DFT results

Formula	Space group	Functional	g(EF) [per eV per atom]
Ca₃Pd₂Zn₂P₄	P3̄m1, No. 164	DFT-r2SCAN	0.27